Task: estimate the MACE-MPA-0 (machine-learned potential) result for Zr4ZnCdC (P-1).
Answer: energy of formation -0.39 eV per atom

Q: What does PBE0 give for szomolnokite (FeSO4·H2O) (C2/c)?
A: The energy of formation is -1.43 eV per atom.
When it is measured, the formation enthalpy is -1243.7 kJ/mol for FeSO4(H2O) (298 K).

Q: What does PBEsol give for HfInSb (P4/nmm)?
A: The energy of formation is -0.26 eV per atom.

Q: What does r2SCAN give for Ir5MnTi4 (P4/mmm)?
A: The energy of formation is -0.83 eV per atom.

Q: What does r2SCAN give for Ni2In-type H2Yb?
A: The energy of formation is -0.65 eV per atom.
Experimentally, H2Yb (Pnma) has a formation enthalpy of -182 kJ/mol, or -0.629 eV/atom.

Q: What does rev-vdW-DF2 give for Cu5Ni3 (P4mm) (remark: doubtful: it includes the strain energy of another functional's geometry)?
A: The energy of formation is 0.02 eV per atom.

Q: What does r²SCAN+rVV10 give for Fr2LiNbS4 (P-1)?
A: The energy of formation is -1.44 eV per atom.

Q: What does MACE-MPA-0 (machine-learned potential) give for MnNiPt6 (I4/mmm)?
A: The energy of formation is -0.19 eV per atom.

Q: What does r²SCAN+U give for F6InMo (R-3)?
A: The energy of formation is -2.81 eV per atom.

Task: estimate the MACE-MPA-0 (machine-learned potential) result for Ag2InGaSeTe3 (P1) (P1 order with 50% unlike pairs).
Answer: energy of formation -0.32 eV per atom

Task: estimate the r²SCAN+rVV10 result for C14H12CuN2O8S2 (P-1).
Answer: energy of formation -0.39 eV per atom

Task: estimate the r²SCAN+rVV10 result for CuAu-ordered GaSb0.5As0.5 (P-4m2).
Answer: energy of formation -0.29 eV per atom

Q: What does r2SCAN give for As2Cu2Th (P-3m1)?
A: The energy of formation is -0.75 eV per atom.

Q: What does r²SCAN+U give for CoNaO4Ta (P1)?
A: The energy of formation is -2.38 eV per atom.

Task: estimate the SCAN result for TiP-type HfP.
Answer: energy of formation -1.40 eV per atom

Q: What does LDA give for Br5In2K3 (I4/mmm)?
A: The energy of formation is -1.51 eV per atom.

Task: estimate the r²SCAN+rVV10 result for zinc-blende CdTe (F-43m).
Answer: energy of formation -0.52 eV per atom
As measured, CdTe (F-43m) has a formation enthalpy of -92 kJ/mol (298 K).

Q: What does r2SCAN give for AlO5ScTi (P21/c)?
A: The energy of formation is -3.36 eV per atom.

Task: estimate the RPA result for magnesite (CMgO3) (R-3c) (using the r²SCAN-relaxed structure).
Answer: energy of formation -2.24 eV per atom
As measured, it has a formation enthalpy of -1111 kJ/mol (298 K).

Task: estimate the r2SCAN result for GaNi6Y12 (Im-3).
Answer: energy of formation -0.33 eV per atom

Q: What does r²SCAN+U+rVV10 give for NaTlMnBr6 (P312)?
A: The energy of formation is -1.01 eV per atom.

Task: estimate the PBEsol result for CGe3Si6 (Imm2).
Answer: energy of formation 0.24 eV per atom

Task: estimate the r2SCAN result for CaO4Sc2 (Fd-3m).
Answer: energy of formation -3.67 eV per atom

Q: What does r2SCAN give for Ge4IrPt3 (Pm)?
A: The energy of formation is -0.46 eV per atom.

Task: estimate the r²SCAN+rVV10 result for Fr3NbS3Te (R3m).
Answer: energy of formation -1.30 eV per atom

Q: What does r2SCAN give for AuSiTh (P-6m2)?
A: The energy of formation is -0.85 eV per atom.

Q: What does r2SCAN give for BaLa4 (I4/mmm)?
A: The energy of formation is 0.07 eV per atom.

Q: What does HSE06 give for GeNb2Si3W2 (Pm) (remark: doubtful: it includes the strain energy of another functional's geometry)?
A: The energy of formation is -0.17 eV per atom.

Q: What does r2SCAN give for YPtAl (Pnma)?
A: The energy of formation is -1.24 eV per atom.

Q: What does r²SCAN+rVV10 give for CoNiTe2 (Ibam)?
A: The energy of formation is -0.08 eV per atom.

Task: estimate the r2SCAN result for ordered InAs0.25Sb0.75 (I-42m).
Answer: energy of formation -0.27 eV per atom

Task: estimate the PBEsol+D3(BJ) result for tetragonal HgO.
Answer: energy of formation -0.26 eV per atom
Experimentally, HgO (yellow, orthorhombic, Pnma) has a formation enthalpy of -90.83 kJ/mol (298 K).